Computed values

compound, symmetry, method, result
C12H4O2S5, "P-1, no. 2", r2SCAN+rVV10, E_hull 327 meV per atom; cohesive energy Ec 5.30 eV atom⁻¹; ρ 1.93 g/cm³
VLaO4, "P4/nbm, no. 125", r2SCAN, E_hull 69 meV per atom; cohesive energy Ec 6.55 eV atom⁻¹; ρ 5.25 g/cm³
CrSeS, "P-3m1, no. 164", r2SCAN+rVV10, E_hull 205 meV per atom; cohesive energy Ec 3.79 eV atom⁻¹; ρ 4.83 g/cm³
Sr2PbTiO6, P21/c, r2SCAN, E_hull 33 meV per atom; cohesive energy Ec 5.47 eV atom⁻¹; ρ 6.59 g/cm³; formation energy with SOC -2.636 eV atom⁻¹
In2S5, "Cc, no. 9", r2SCAN+rVV10, E_hull 73 meV per atom; cohesive energy Ec 3.43 eV atom⁻¹; ρ 3.92 g/cm³
Na2ReBr6, R-3, r2SCAN+rVV10, E_hull 0.0 meV per atom; cohesive energy Ec 3.17 eV atom⁻¹; ρ 4.63 g/cm³; formation energy with SOC -1.027 eV atom⁻¹
PbSr2Cs3Br9, "P-3m1, no. 164", r2SCAN+rVV10, E_hull 48 meV per atom; cohesive energy Ec 3.49 eV atom⁻¹; ρ 4.03 g/cm³; formation energy with SOC -1.962 eV atom⁻¹
PdZnCuF6, "P-31c, no. 163", r2SCAN, E_hull 34 meV per atom; cohesive energy Ec 3.55 eV atom⁻¹; ρ 5.30 g/cm³